Calculated properties

Calculations on Hf3GeC (Cmcm) (on the lattice of Hf3SiC) with MACE-MPA-0 (machine-learned potential) yield a lowest optical phonon frequency at Γ (imaginary shown as negative) of 81.09 1/cm.
With r²SCAN+D3(BJ)-ATM, we obtain for InCuSr₂O₃S (#129) a lowest optical phonon frequency at Γ (imaginary shown as negative) of -27.59 1/cm.
With PBEsol, we obtain for Ni₂ZnCa₂ (#71) a lowest optical phonon frequency at Γ (imaginary shown as negative) of 122.7 1/cm.
With MACE-MPA-0 (machine-learned potential), we obtain for Na3PS4 (Pmn21) a lowest optical phonon frequency at Γ (imaginary shown as negative) of 38.57 1/cm.
With r²SCAN+D3(BJ), we obtain for Ti₃S₂Se₄ (#156) (in the unit cell of Zr₃S₂Se₄) a lowest optical phonon frequency at Γ (imaginary shown as negative) of 15.01 1/cm.
With PBEsol, we obtain for Zn₄Ag₂Rh (#139) a lowest optical phonon frequency at Γ (imaginary shown as negative) of 39.67 1/cm, an e-ph resistivity at room temperature (I ∥ ab) of 26.88 μΩ-cm, a phonon-induced electrical resistivity in the c direction at room temperature of 10.51 μΩ-cm, an EPC constant λ of 0.304 and an electron mean free path λ (300 K) of 11.41 nm.
Calculations on TaVWRu (P4mm) (-4.5% uniaxial strain along [110]) with r2SCAN yield a lowest optical phonon frequency at Γ (imaginary shown as negative) of 107.0 1/cm.
With r2SCAN, we obtain for L21 AlCo₂Ti a lowest optical phonon frequency at Γ (imaginary shown as negative) of 237.5 1/cm.
Calculations on ZnCd₂BeTe₄ (#160) with PET-OMAD-S (machine-learned potential) yield a lowest optical phonon frequency at Γ (imaginary shown as negative) of 28.83 1/cm.
Calculations on BeLi₂SiTe₄ (#82) (under an applied pressure of 4 GPa) with r2SCAN yield a lowest optical phonon frequency at Γ (imaginary shown as negative) of 51.48 1/cm, a direction-averaged optical dielectric constant of 6.613, a n_avg (long-wavelength limit, mean over directions) of 2.572 and a double refraction (n_e − n_o) of 0.057.
Calculations on AlMnSi (#107) with HISS yield a lowest optical phonon frequency at Γ (imaginary shown as negative) of 324.8 1/cm.
Calculations on Ru₅NbSi₄ (#123) with PET-MAD-S 1.6 (machine-learned potential) yield a lowest optical phonon frequency at Γ (imaginary shown as negative) of 57.07 1/cm.
With PET-OMat-S (machine-learned potential), we obtain for NiCrSe₂ (#162) (remark: not the ground state) a lowest optical phonon frequency at Γ (imaginary shown as negative) of 60.91 1/cm.
Calculations on BeMgSi₂As₄ (#82) with SevenNet-l3i5 (machine-learned potential) yield a lowest optical phonon frequency at Γ (imaginary shown as negative) of 79.62 1/cm.
Calculations on AlRu₄Nb₃ (#139) with PBEsol yield a lowest optical phonon frequency at Γ (imaginary shown as negative) of 140.5 1/cm.
Calculations on MgLaCu2 (Fm-3m) (+1.2% biaxial strain in the (111) plane) with PET-OMAD-S (machine-learned potential) yield a lowest optical phonon frequency at Γ (imaginary shown as negative) of 59.78 1/cm.
Calculations on AlLaLi₂Te₄ (#10) with r2SCAN yield a lowest optical phonon frequency at Γ (imaginary shown as negative) of -82.31 1/cm.
Calculations on CuYOSe (#129) (under an applied pressure of 5 GPa) with HSE06 yield a lowest optical phonon frequency at Γ (imaginary shown as negative) of 71.80 1/cm.
Calculations on Cs2RbInI4 (P2/m) with PET-OMat-S+D3(BJ) (machine-learned potential) yield a lowest optical phonon frequency at Γ (imaginary shown as negative) of 16.72 1/cm.
Calculations on PbSnAu₂Na₂O₄ (#5) (in the unit cell of Ag₂Au₂SnPbO₄) with r2SCAN yield a lowest optical phonon frequency at Γ (imaginary shown as negative) of -60.24 1/cm.
Calculations on MoLuO₄Br (#2) with PET-MAD-S 1.6 (machine-learned potential) yield a lowest optical phonon frequency at Γ (imaginary shown as negative) of 51.82 1/cm.
Calculations on V₂SnO₆ (#15) with PBEsol yield a lowest optical phonon frequency at Γ (imaginary shown as negative) of 66.65 1/cm.
With PBEsol, we obtain for InScN₂ (#166) a lowest optical phonon frequency at Γ (imaginary shown as negative) of 103.1 1/cm.
With PBEsol, we obtain for silver(II) sulphate (#2) (ε_biax = -1.5% in the (010) plane) a lowest optical phonon frequency at Γ (imaginary shown as negative) of 66.88 1/cm.